Calculated properties

r2SCAN predicts that C3Fe7 (space group P6_3mc, hexagonal) has a unit-cell volume of 182.6 Å³ and a number of formula units Z of 2.
SevenNet-0 (machine-learned potential) predicts that LuBiAl2O6 (space group R3) has a unit cell volume (hexagonal axes) of 323.2 Å³, a number of atoms in the cell of 30 and a volume per atom of 10.77 Å³.
r2SCAN gives K2CuAs (space group Cmcm) a unit cell volume (Z = 4) of 443.8 Å³.
r²SCAN+U gives Cd2Na3O6U (space group C2/m, monoclinic) a unit cell volume (24 atoms) of 318.5 Å³.
PET-OMAD-S+D3(BJ) (machine-learned potential) gives Al3SSe2 (space group Cm, monoclinic) a conventional cell volume (Z = 4) of 536.1 Å³ and a volume per atom of 22.34 Å³.
MACE-MPA-0 (machine-learned potential) gives ScSr2NbO6 (space group P4/mmm) a cell volume (10 atoms) of 138.2 Å³ and a volume per atom of 13.82 Å³.
WC predicts that Pb2ZrTiO6 (lead zirconate titanate 50/50) (space group I4mm, tetragonal) has a unit cell volume (20 atoms) of 266.2 Å³.
HSE06 gives Al4LaRhSi2 (space group P4/mmm, tetragonal) a unit cell volume of 144.2 Å³ and a number of formula units Z of 1.
r2SCAN gives CaF2La2S3 (space group R-3m, rhombohedral) a volume of the unit cell (hexagonal axes) of 494.6 Å³ and a number of atoms in the cell of 24.
r²SCAN+rVV10 gives BiLa2Te (space group R-3m, rhombohedral) a conventional cell volume (hexagonal axes) of 421.8 Å³ and a number of formula units Z of 3.
PBE predicts that SnSiO4 (space group I41/a) has a cell volume V of 243.3 Å³ and a number of formula units Z of 4.
r²SCAN+U predicts that SrCrO3 (space group P4/mbm) has a unit cell volume of 111.7 Å³ and a number of formula units Z of 2.
PBEsol gives Ag2Cd2P4Sr3 (space group P-3m1, trigonal) a unit cell volume of 250.6 Å³ and a number of atoms in the cell of 11.
LDA predicts that AsBrMg2 (space group R3m, rhombohedral) has a unit cell volume (hexagonal axes, 12 atoms) of 338.3 Å³.
PBEsol gives Pb6CdSTe6 (space group R3m) a cell volume (hexagonal axes) of 1312 Å³ and a number of formula units Z of 3.
r2SCAN gives In3Sr2Zn (space group Cm, monoclinic) a volume of the unit cell (12 atoms) of 337.1 Å³.
optB86b-vdW gives Ba2PdS (space group R-3m, rhombohedral) a volume of the unit cell (hexagonal axes) of 394.6 Å³ and a number of formula units Z of 3.
r2SCAN predicts that B8CdCo8Mg (space group Pmmn, orthorhombic) has a cell volume V of 324.7 Å³ and a number of atoms in the cell of 36.
r2SCAN gives AgGa3La2Pd3Pt (space group Cm, monoclinic) (remark: doubtful: it relaxed to a cell whose proportions differ from the given one's by over 8%) a unit cell volume (40 atoms) of 797.0 Å³.
PBEsol gives AgAl5Co (space group R3m, rhombohedral) a volume of the conventional unit cell (hexagonal axes, Z = 3) of 314.8 Å³.
r2SCAN predicts that pyrochlore samarium zirconate has a conventional cell volume of 1198 Å³ and a number of formula units Z of 8.
MACE-MPA-0+D3(BJ) (machine-learned potential) predicts that GeIn2O7Si (space group Cm, monoclinic) has a unit cell volume (Z = 2) of 279.6 Å³.
PBEsol gives Ca3Cu5Si5Y6 (space group P-6m2, hexagonal) a unit cell volume (19 atoms) of 443.8 Å³ and a volume per atom of 23.36 Å³.
r²SCAN+rVV10 gives AlBr6Cs2Rb (space group I4/m, tetragonal) a cell volume of 725.4 Å³ and a number of atoms in the cell of 20.